First-principles data

## MnCrBr6 (manganese chromium bromide) (space group C2/m, #12)
r²SCAN+U+rVV10 results
resistivity × MFP, worst axis: 86.1 ×10⁻¹⁶ Ω m²
degree of transport spin polarisation: 100 %

## Sc6 Se3 Si2 Te1 (space group C2/m, #12)
DFT-r2SCAN results
resistivity × MFP, worst axis: 36.8 ×10⁻¹⁶ Ω m²

## NiInSe2 (nickel indium selenide) (space group Cc, #9)
DFT-r2SCAN results
resistivity × MFP, worst axis: 294 ×10⁻¹⁶ Ω m²
degree of transport spin polarisation: -41 %

## intermetallic Hf2Ni2Sn (space group P4_2/mnm, #136)
DFT-r2SCAN results
resistivity × MFP, worst axis: 34.4 ×10⁻¹⁶ Ω m²

## intermetallic Ti3TaIr12 (space group P4/mmm, #123)
DFT-r2SCAN results
resistivity × MFP, worst axis: 11.8 ×10⁻¹⁶ Ω m²

## intermetallic WPt9Cu2 (space group P4/mmm, #123)
DFT-r2SCAN results
resistivity × MFP, worst axis: 13.7 ×10⁻¹⁶ Ω m²

## Ni2PtAl (space group I-4m2)
DFT-r2SCAN results
resistivity × MFP, worst axis: 10.3 ×10⁻¹⁶ Ω m²
degree of transport spin polarisation: 50 %

## intermetallic La3Cu2In9 (space group Immm, #71)
DFT-r2SCAN results
resistivity × MFP, worst axis: 37.0 ×10⁻¹⁶ Ω m²

## intermetallic Au3Ga2Al (space group Pmmn, #59)
DFT-r2SCAN results
resistivity × MFP, worst axis: 15.1 ×10⁻¹⁶ Ω m²

## intermetallic Ti2Pd4Zn3 (space group C2/m, #12)
DFT-r2SCAN results
resistivity × MFP, worst axis: 36.8 ×10⁻¹⁶ Ω m²

## V2Ni6Pd (space group C2/m)
DFT-r2SCAN results
resistivity × MFP, worst axis: 18.7 ×10⁻¹⁶ Ω m²

## intermetallic Ba3Au4Zn2Al2 (space group P-3m1, #164)
DFT-r2SCAN results
resistivity × MFP, worst axis: 41.2 ×10⁻¹⁶ Ω m²

## intermetallic Sr3CaAg (space group Cm, #8)
DFT-r2SCAN results
resistivity × MFP, worst axis: 53.2 ×10⁻¹⁶ Ω m²
degree of transport spin polarisation: -9 %

## La5CoRh (space group P21/m)
DFT-r2SCAN results
resistivity × MFP, worst axis: 55.6 ×10⁻¹⁶ Ω m²
degree of transport spin polarisation: 3 %

## GaCr3VSe8 (space group R3m)
DFT-r2SCAN results
resistivity × MFP, worst axis: 198 ×10⁻¹⁶ Ω m²
degree of transport spin polarisation: 67 %

## Am3O3S (space group R-3)
DFT-r2SCAN results
resistivity × MFP, worst axis: 132 ×10⁻¹⁶ Ω m²
degree of transport spin polarisation: 100 %

## YScCr2B8 (yttrium scandium chromium boride) (space group Pmc2_1, #26)
DFT-r2SCAN results
resistivity × MFP, worst axis: 286 ×10⁻¹⁶ Ω m²

## BaCuSn4 (space group Cmcm)
DFT-r2SCAN results
resistivity × MFP, worst axis: 18.5 ×10⁻¹⁶ Ω m²

## Th2PuS3 (thorium plutonium sulfide) (space group C2/m, #12)
DFT-r2SCAN results
resistivity × MFP, worst axis: 38.1 ×10⁻¹⁶ Ω m²

## intermetallic Sr6Ca12Mg (space group R-3, #148)
DFT-r2SCAN results
resistivity × MFP, worst axis: 28.7 ×10⁻¹⁶ Ω m²

## intermetallic BaCaPd2Ga2 (space group P-3m1, #164)
DFT-r2SCAN results
resistivity × MFP, worst axis: 91.3 ×10⁻¹⁶ Ω m²

## Cu2 Ga1 Se1 Te2 (space group Cc, #9)
r²SCAN+rVV10 results
resistivity × MFP, worst axis: 42.1 ×10⁻¹⁶ Ω m²

## intermetallic ScNiPt2 (space group I4/mmm, #139)
DFT-r2SCAN results
resistivity × MFP, worst axis: 14.8 ×10⁻¹⁶ Ω m²
degree of transport spin polarisation: 23 %

## HfPd2Cu (space group Pmmn)
DFT-r2SCAN results
resistivity × MFP, worst axis: 18.2 ×10⁻¹⁶ Ω m²

## Ru2HfAl (space group P4/mmm)
DFT-r2SCAN results
resistivity × MFP, worst axis: 12.2 ×10⁻¹⁶ Ω m²

## intermetallic Au8Zn3 (space group C2/m, #12)
DFT-r2SCAN results
resistivity × MFP, worst axis: 12.5 ×10⁻¹⁶ Ω m²

## Ca2IrCuAl (space group Imm2)
DFT-r2SCAN results
resistivity × MFP, worst axis: 26.6 ×10⁻¹⁶ Ω m²

## intermetallic Sc6MgPd5 (space group Immm, #71)
DFT-r2SCAN results
resistivity × MFP, worst axis: 18.6 ×10⁻¹⁶ Ω m²

## Y3RhPt2InGe2 (space group Amm2)
DFT-r2SCAN results
resistivity × MFP, worst axis: 48.6 ×10⁻¹⁶ Ω m²

## CrRu2 (space group Cm)
DFT-r2SCAN results
resistivity × MFP, worst axis: 21.2 ×10⁻¹⁶ Ω m²

## intermetallic SrCa4Ga2 (space group P2_1/m, #11)
DFT-r2SCAN results
resistivity × MFP, worst axis: 112 ×10⁻¹⁶ Ω m²
degree of transport spin polarisation: 27 %

## Y5In2Te2 (yttrium indium telluride) (space group Cmce, #64)
r²SCAN+rVV10 results
resistivity × MFP, worst axis: 73.2 ×10⁻¹⁶ Ω m²
degree of transport spin polarisation: 99 %